Simulation summary

According to r²SCAN, Rb8Au2HgO (space group P-1) has an E above hull of 58 meV atom⁻¹, a cohesive energy (E$_{coh}$) of 1.72 eV atom⁻¹, a density of states at the Fermi level of 0.35 per eV per atom, a band-structure Sommerfeld coefficient γ$_{band}$ of 10.0 mJ/(mol K²), a volumetric mass density of 3.82 g/cm^3 and a formation energy E$_f$ calculated with spin–orbit coupling (SOC) of -0.369 eV atom⁻¹. At the r²SCAN level, Ba$_3$Cu$_2$O$_9$Ru (space group P$\bar{3}$m1) shows an E above hull of 77 meV atom⁻¹, a cohesive energy (E$_{coh}$) of 4.80 eV atom⁻¹, a density of states at the Fermi level of 0.52 per eV per atom, a band-structure Sommerfeld coefficient γ$_{band}$ of 18.4 mJ/(mol K²) and a volumetric mass density of 6.82 g/cm^3. According to r²SCAN, Ga$_2$RuSc (space group P2$_1$/m) has an E above hull of 24 meV atom⁻¹, a cohesive energy (E$_{coh}$) of 4.61 eV atom⁻¹, a density of states at the Fermi level of 0.42 per eV per atom, a band-structure Sommerfeld coefficient γ$_{band}$ of 3.92 mJ/(mol K²) and a volumetric mass density of 7.24 g/cm^3. At the r²SCAN level, Mg5Pd2Ag (space group Pbam) shows an E above hull of 41 meV atom⁻¹, a cohesive energy (E$_{coh}$) of 2.86 eV atom⁻¹, a density of states at the Fermi level of 0.32 per eV per atom, a band-structure Sommerfeld coefficient γ$_{band}$ of 6.00 mJ/(mol K²) and a volumetric mass density of 5.23 g/cm^3. According to r²SCAN, PPd$_5$Y (space group P4/mmm) has an E above hull of 11 meV atom⁻¹, a cohesive energy (E$_{coh}$) of 4.78 eV atom⁻¹, a density of states at the Fermi level of 0.32 per eV per atom, a band-structure Sommerfeld coefficient γ$_{band}$ of 5.32 mJ/(mol K²) and a volumetric mass density of 9.53 g/cm^3. According to r²SCAN, Co$_3$Si$_7$Y (space group R$\bar{3}$c) has an E above hull of 56 meV atom⁻¹, a cohesive energy (E$_{coh}$) of 5.08 eV atom⁻¹, a density of states at the Fermi level of 0.17 per eV per atom, a band-structure Sommerfeld coefficient γ$_{band}$ of 4.3 mJ/(mol K²) and a volumetric mass density of 5.27 g/cm^3. According to r²SCAN, Au$_2$Pd$_8$Rh (space group C2/m) has an E above hull of 41 meV atom⁻¹, a cohesive energy (E$_{coh}$) of 4.10 eV atom⁻¹, a density of states at the Fermi level of 1.03 per eV per atom, a band-structure Sommerfeld coefficient γ$_{band}$ of 26.8 mJ/(mol K²), a volumetric mass density of 13.27 g/cm^3 and a formation energy E$_f$ calculated with spin–orbit coupling (SOC) of -0.007 eV atom⁻¹. At the r²SCAN level, Br$_2$Cl$_3$NY$_4$ (space group C2/m) shows an E above hull of 54 meV atom⁻¹, a cohesive energy (E$_{coh}$) of 4.81 eV atom⁻¹, a density of states at the Fermi level of 0.06 per eV per atom, a band-structure Sommerfeld coefficient γ$_{band}$ of 1.4 mJ/(mol K²) and a volumetric mass density of 4.44 g/cm^3. At the r²SCAN level, Ti6GaN (space group R-3) shows an E above hull of 66 meV atom⁻¹, a cohesive energy (E$_{coh}$) of 5.14 eV atom⁻¹, a density of states at the Fermi level of 0.72 per eV per atom, a band-structure Sommerfeld coefficient γ$_{band}$ of 13.60 mJ/(mol K²) and a volumetric mass density of 5.07 g/cm^3. According to r²SCAN, Ce$_3$NS$_3$ (space group Pnma) has an E above hull of 0.0 meV atom⁻¹, a cohesive energy (E$_{coh}$) of 5.93 eV atom⁻¹, a density of states at the Fermi level of 0.34 per eV per atom, a band-structure Sommerfeld coefficient γ$_{band}$ of 5.60 mJ/(mol K²) and a volumetric mass density of 5.41 g/cm^3. According to r²SCAN, La5RuPt2 (space group C2/m) has an E above hull of 56 meV atom⁻¹, a cohesive energy (E$_{coh}$) of 5.40 eV atom⁻¹, a density of states at the Fermi level of 0.73 per eV per atom, a band-structure Sommerfeld coefficient γ$_{band}$ of 13.76 mJ/(mol K²), a volumetric mass density of 7.58 g/cm^3 and a formation energy E$_f$ calculated with spin–orbit coupling (SOC) of -0.709 eV atom⁻¹. According to r²SCAN, Ca2RhAg (space group Fm-3m) has an E above hull of 54 meV atom⁻¹, a cohesive energy (E$_{coh}$) of 3.42 eV atom⁻¹, a density of states at the Fermi level of 0.31 per eV per atom, a band-structure Sommerfeld coefficient γ$_{band}$ of 2.88 mJ/(mol K²) and a volumetric mass density of 5.51 g/cm^3. At the r²SCAN level, GaSiZr$_2$ (space group Amm2) shows an E above hull of 8 meV atom⁻¹, a cohesive energy (E$_{coh}$) of 5.60 eV atom⁻¹, a density of states at the Fermi level of 0.41 per eV per atom, a band-structure Sommerfeld coefficient γ$_{band}$ of 3.92 mJ/(mol K²) and a volumetric mass density of 6.31 g/cm^3. At the r²SCAN level, MoV$_5$ (space group P$\bar{3}$m1) shows an E above hull of 3 meV atom⁻¹, a cohesive energy (E$_{coh}$) of 4.89 eV atom⁻¹, a density of states at the Fermi level of 1.12 per eV per atom, a band-structure Sommerfeld coefficient γ$_{band}$ of 15.78 mJ/(mol K²) and a volumetric mass density of 7.05 g/cm^3. At the r²SCAN level, InLa$_3$Mg$_2$ (space group P4/mmm) shows an E above hull of 34 meV atom⁻¹, a cohesive energy (E$_{coh}$) of 3.23 eV atom⁻¹, a density of states at the Fermi level of 1.16 per eV per atom, a band-structure Sommerfeld coefficient γ$_{band}$ of 16.38 mJ/(mol K²) and a volumetric mass density of 5.11 g/cm^3. According to r²SCAN, Y3Ni2Ga4 (space group C2/m) has an E above hull of 26 meV atom⁻¹, a cohesive energy (E$_{coh}$) of 4.35 eV atom⁻¹, a density of states at the Fermi level of 0.44 per eV per atom, a band-structure Sommerfeld coefficient γ$_{band}$ of 9.27 mJ/(mol K²) and a volumetric mass density of 6.45 g/cm^3. At the r²SCAN level, AlMn$_2$W (space group Fm$\bar{3}$m) shows an E above hull of 93 meV atom⁻¹, a cohesive energy (E$_{coh}$) of 4.58 eV atom⁻¹, a density of states at the Fermi level of 0.38 per eV per atom, a band-structure Sommerfeld coefficient γ$_{band}$ of 3.56 mJ/(mol K²), a volumetric mass density of 9.34 g/cm^3 and a formation energy E$_f$ calculated with spin–orbit coupling (SOC) of -0.070 eV atom⁻¹. According to r²SCAN, MoV$_8$ (space group I4/mmm) has an E above hull of 14 meV atom⁻¹, a cohesive energy (E$_{coh}$) of 4.81 eV atom⁻¹, a density of states at the Fermi level of 1.32 per eV per atom, a band-structure Sommerfeld coefficient γ$_{band}$ of 27.90 mJ/(mol K²) and a volumetric mass density of 6.82 g/cm^3. At the r²SCAN+rVV10 level, Ag$_2$Br$_3$ (space group C2/m) shows an E above hull of 3 meV atom⁻¹, a cohesive energy (E$_{coh}$) of 2.52 eV atom⁻¹, a density of states at the Fermi level of 0.57 per eV per atom, a band-structure Sommerfeld coefficient γ$_{band}$ of 6.70 mJ/(mol K²) and a volumetric mass density of 5.83 g/cm^3. At the r²SCAN level, Cu2TiSn (space group P4/mmm) shows an E above hull of 64 meV atom⁻¹, a cohesive energy (E$_{coh}$) of 4.05 eV atom⁻¹, a density of states at the Fermi level of 0.42 per eV per atom, a band-structure Sommerfeld coefficient γ$_{band}$ of 3.92 mJ/(mol K²), a volumetric mass density of 7.93 g/cm^3 and a formation energy E$_f$ calculated with spin–orbit coupling (SOC) of -0.119 eV atom⁻¹. According to r²SCAN, HfY$_5$ (space group Cmmm) has an E above hull of 162 meV atom⁻¹, a cohesive energy (E$_{coh}$) of 4.33 eV atom⁻¹, a density of states at the Fermi level of 1.18 per eV per atom, a band-structure Sommerfeld coefficient γ$_{band}$ of 16.68 mJ/(mol K²), a volumetric mass density of 5.57 g/cm^3 and a formation energy E$_f$ calculated with spin–orbit coupling (SOC) of 0.160 eV atom⁻¹. According to r²SCAN, Gd$_3$In$_2$Mg$_3$Tl (space group P$\bar{6}$2m) has an E above hull of 1 meV atom⁻¹, a cohesive energy (E$_{coh}$) of 3.14 eV atom⁻¹, a density of states at the Fermi level of 0.12 per eV per atom, a band-structure Sommerfeld coefficient γ$_{band}$ of 2.61 mJ/(mol K²), a volumetric mass density of 6.96 g/cm^3 and a formation energy E$_f$ calculated with spin–orbit coupling (SOC) of -0.479 eV atom⁻¹. According to r²SCAN, Mg9Cu2Al3Si7 (space group P-6) has an E above hull of 21 meV atom⁻¹, a cohesive energy (E$_{coh}$) of 3.34 eV atom⁻¹, a density of states at the Fermi level of 0.15 per eV per atom, a band-structure Sommerfeld coefficient γ$_{band}$ of 7.6 mJ/(mol K²) and a volumetric mass density of 2.78 g/cm^3. According to r²SCAN, monoclinic Y4CoBi (space group C2/c, no. 15) has an E above hull of 67 meV atom⁻¹, a cohesive energy (E$_{coh}$) of 4.29 eV atom⁻¹, a density of states at the Fermi level of 0.41 per eV per atom, a band-structure Sommerfeld coefficient γ$_{band}$ of 5.82 mJ/(mol K²), a volumetric mass density of 6.17 g/cm^3 and a formation energy E$_f$ calculated with spin–orbit coupling (SOC) of -0.365 eV atom⁻¹. According to r²SCAN+rVV10, Cs$_2$InSb$_2$Sr (space group Ibam) has an E above hull of 87 meV atom⁻¹, a cohesive energy (E$_{coh}$) of 2.66 eV atom⁻¹, a density of states at the Fermi level of 0.28 per eV per atom, a band-structure Sommerfeld coefficient γ$_{band}$ of 3.90 mJ/(mol K²), a volumetric mass density of 4.65 g/cm^3 and a formation energy E$_f$ calculated with spin–orbit coupling (SOC) of -0.705 eV atom⁻¹. According to r²SCAN, Bi$_2$CuPd$_8$ (space group C2/m) has an E above hull of 33 meV atom⁻¹, a cohesive energy (E$_{coh}$) of 3.93 eV atom⁻¹, a density of states at the Fermi level of 0.47 per eV per atom, a band-structure Sommerfeld coefficient γ$_{band}$ of 12.1 mJ/(mol K²), a volumetric mass density of 12.33 g/cm^3 and a formation energy E$_f$ calculated with spin–orbit coupling (SOC) of -0.134 eV atom⁻¹. At the r²SCAN level, Sr2Ca2Ag15 (space group R-3m) shows an E above hull of 56 meV atom⁻¹, a cohesive energy (E$_{coh}$) of 2.83 eV atom⁻¹, a density of states at the Fermi level of 0.38 per eV per atom, a band-structure Sommerfeld coefficient γ$_{band}$ of 16.9 mJ/(mol K²) and a volumetric mass density of 7.75 g/cm^3. At the r²SCAN+rVV10 level, TaTe$_4$ (space group P4/ncc) shows an E above hull of 0.0 meV atom⁻¹, a cohesive energy (E$_{coh}$) of 3.97 eV atom⁻¹, a density of states at the Fermi level of 0.15 per eV per atom, a band-structure Sommerfeld coefficient γ$_{band}$ of 1.75 mJ/(mol K²), a volumetric mass density of 7.76 g/cm^3 and a formation energy E$_f$ calculated with spin–orbit coupling (SOC) of -0.289 eV atom⁻¹. According to r²SCAN, Ag$_2$Mg$_4$Zn$_3$ (space group P$\bar{3}$m1) has an E above hull of 74 meV atom⁻¹, a cohesive energy (E$_{coh}$) of 1.99 eV atom⁻¹, a density of states at the Fermi level of 0.25 per eV per atom, a band-structure Sommerfeld coefficient γ$_{band}$ of 5.22 mJ/(mol K²) and a volumetric mass density of 5.41 g/cm^3. According to r²SCAN, CoRh$_2$Sr$_2$ (space group Immm) has an E above hull of 52 meV atom⁻¹, a cohesive energy (E$_{coh}$) of 3.98 eV atom⁻¹, a density of states at the Fermi level of 0.57 per eV per atom, a band-structure Sommerfeld coefficient γ$_{band}$ of 6.75 mJ/(mol K²) and a volumetric mass density of 6.64 g/cm^3. At the r²SCAN level, TiCuAl (space group P-62m) shows an E above hull of 64 meV atom⁻¹, a cohesive energy (E$_{coh}$) of 4.39 eV atom⁻¹, a density of states at the Fermi level of 0.69 per eV per atom, a band-structure Sommerfeld coefficient γ$_{band}$ of 4.86 mJ/(mol K²) and a volumetric mass density of 5.31 g/cm^3. According to r²SCAN, C$_3$Nb$_2$Ta$_2$ (space group C2/m) has an E above hull of 8 meV atom⁻¹, a cohesive energy (E$_{coh}$) of 8.07 eV atom⁻¹, a density of states at the Fermi level of 0.36 per eV per atom, a band-structure Sommerfeld coefficient γ$_{band}$ of 5.95 mJ/(mol K²), a volumetric mass density of 11.11 g/cm^3 and a formation energy E$_f$ calculated with spin–orbit coupling (SOC) of -0.695 eV atom⁻¹.